Calculated properties

Crystal, Symmetry, System, Functional, Result
ordered Cd₀.₂₅Zn₀.₇₅S(100), No. 215, "top layer half a plane of Zn, then 2 S, from the bulk band edges", DFT-HSE06, surface ionisation energy 6.31 eV
Ni₃Ir intermetallic, No. 59, -, DFT-r2SCAN, E_form 0.03 eV/atom
Mg2Rh3Ge, Cmmm, -, DFT-r2SCAN, reflectance at 450 nm 50 %; reflectance at 550 nm 52 %; reflectance at 633 nm 53 %; reflectance at 650 nm 54 %
Ir₂ZnAl intermetallic, No. 123, "neutral Ir vacancy, 32-atom host supercell", DFT-r2SCAN, average outward movement of the atoms coordinating the defect site -0.071 Å; maximum host-atom displacement Δr_max 0.110 Å
VTaCN, P-6m2, -, LAK, density of electronic states g(E) within roughly 0.2 eV on either side of the Fermi level 0.543 states/eV per atom; mean magnitude of the group velocity on the Fermi surface 4.458 10⁵ m/s
β-Ga₂O₃(001) covered by CaMg₂, -, -, DFT-r2SCAN, energy per unit interface area -3.67 J/m2
Ba₂PdO₃ (barium palladium oxide), No. 71, -, DFT-r2SCAN, frequency of the highest optical mode at Γ in the computed cell 635.1 cm^-1
In7P2As3Sb2, R3m, -, PET-OMAD-S+D3(BJ) (machine-learned potential), "lowest zone-center optical phonon frequency (negative if imaginary) 20.85 cm^-1; κl,avg (300 K) 4.973 W/mK; 300 K lattice thermal conductivity (LTC) transverse to the c axis 5.503 W/mK; κL along the c axis at 300 K 3.912 W/mK; lattice thermal conductivity (κxx + κyy + κzz)/3 at 300 K with one isotope per element 4.980 W/mK"
Rb₃AgS₂ (rubidium silver sulfide), No. 167, -, r2SCAN+rVV10, elastic constant C11 27.4 GPa; elastic constant C12 15.9 GPa; elastic constant C13 15.5 GPa; elastic constant C33 41.1 GPa; elastic constant C44 7.6 GPa; elastic constant C14 0.8 GPa
Bi₄CoAl₇O₁₈ (bismuth cobalt aluminum oxide), No. 3, -, DFT-HSE06, calculated electronic band gap 3.84 eV
BaSc₂Si₃O₁₀, No. 11, -, DFT-HSE06, ion-clamped dielectric constant 3.09; refractive index 1.76; birefringence 0.039; normal-incidence reflectance below the band gap 0.076; electronic part of the polarisability (αel) 19.5 Å³ per formula unit
Zn₃H₂O₂, No. 115, -, DFT-r2SCAN, modulus of rigidity (G) 22 GPa; Young's modulus 54 GPa
Bi₃AsTe₃(001), No. 11, "top layer BiAsTe, then Bi", r2SCAN+rVV10, γ_surf 0.33 J/m2
Hf₃Ga₂ intermetallic, No. 127, +2% (001) biaxial strain, PET-OMAD-S (machine-learned potential), atomic volume 19.0 Å³ per atom
TlMnInCl₄ (thallium manganese indium chloride), No. 11, -, r2SCAN+U+rVV10, E_form -1.25 eV/atom
Ag₂TiI₆O₁₈, No. 148, -, r2SCAN shifted to the HSE06 gap, real part of the refractive index at 589 nm with the electric field perpendicular to c 2.19; real part of the refractive index for E ∥ c at 589 nm 2.21